{"compound": "Ag2SiSe3", "space_group": "P21/c, No. 14", "system": "native silicon interstitial (Si_i)", "method": "r2SCAN with HSE06 band edges", "remark": "further charges may be stable", "zero phonon line (electron capture at charge +2) [eV]": 1.09, "relaxation energy (electron capture at charge +2) [eV]": 0.78}
{"compound": "Y3ScO6", "space_group": "Cmc21", "system": "Mg on Sc's site", "method": "r2SCAN with HSE06 band edges", "zero phonon line (electron capture at charge 0) [eV]": 4.40, "relaxation energy (electron capture at charge 0) [eV]": 1.26, "mean phonon energy (electron capture at charge 0) [meV]": 57, "lower bound on the Huang Rhys factor (electron capture at charge 0)": 22.1, "classical barrier to nonradiative capture (electron capture at charge 0) [eV]": 1.95, "emission peak if radiative (electron capture at charge 0) [eV]": 3.14}
{"compound": "clausthalite (lead selenide)", "system": "lead on the selenium site (Pb_Se)", "method": "r2SCAN+rVV10 with HSE06 band edges", "remark": "further charges may be stable", "zero phonon line (hole capture at charge -1) [eV]": 0.41, "relaxation energy (hole capture at charge -1) [eV]": 0.33, "mean phonon energy (hole capture at charge -1) [meV]": 12, "lower bound on the Huang Rhys factor (hole capture at charge -1)": 27.8, "classical barrier to nonradiative capture (hole capture at charge -1) [eV]": 0.00}
{"compound": "PmPr2Cs3S6", "space_group": "C2/m, No. 12", "system": "cesium on the praseodymium site (Cs_Pr)", "method": "r2SCAN+rVV10 with HSE06 band edges", "remark": "further charges may be stable", "zero phonon line (electron capture at charge -1) [eV]": 1.90, "relaxation energy (electron capture at charge -1) [eV]": 0.52, "mean phonon energy (electron capture at charge -1) [meV]": 20, "lower bound on the Huang Rhys factor (electron capture at charge -1)": 26.8, "classical barrier to nonradiative capture (electron capture at charge -1) [eV]": 0.90, "emission peak if radiative (electron capture at charge -1) [eV]": 1.38}
{"compound": "barium zinc pyrophosphate", "space_group": "P-1, No. 2", "system": "substitutional lithium impurity at the zinc site (Li_Zn)", "method": "r2SCAN with HSE06 band edges", "remark": "further charges may be stable", "zero phonon line (electron capture at charge 0) [eV]": 4.80, "relaxation energy (electron capture at charge 0) [eV]": 1.41, "mean phonon energy (electron capture at charge 0) [meV]": 76, "lower bound on the Huang Rhys factor (electron capture at charge 0)": 18.6, "classical barrier to nonradiative capture (electron capture at charge 0) [eV]": 2.04, "emission peak if radiative (electron capture at charge 0) [eV]": 3.39}
{"compound": "ordered Ga0.2Al0.8Sb", "space_group": "Imm2, No. 44", "system": "antimony on the aluminum site (Sb_Al), 4d site at (0, 0.4, 0.0)", "method": "r2SCAN+rVV10 with HSE06 band edges", "zero phonon line (hole capture at charge 0) [eV]": 0.86, "relaxation energy (hole capture at charge 0) [eV]": 0.07, "emission peak if radiative (hole capture at charge 0) [eV]": 0.79, "emission width at 300 K (hole capture at charge 0) [eV]": 0.14}
{"compound": "Hf3O3N2", "space_group": "Cmcm, No. 63", "system": "native hafnium interstitial (Hf_i)", "method": "r2SCAN with HSE06 band edges", "remark": "further charges may be stable", "zero phonon line (hole capture at charge +3) [eV]": 2.73, "relaxation energy (hole capture at charge +3) [eV]": 0.80, "mean phonon energy (hole capture at charge +3) [meV]": 59, "lower bound on the Huang Rhys factor (hole capture at charge +3)": 13.7, "classical barrier to nonradiative capture (hole capture at charge +3) [eV]": 1.16, "emission peak if radiative (hole capture at charge +3) [eV]": 1.93}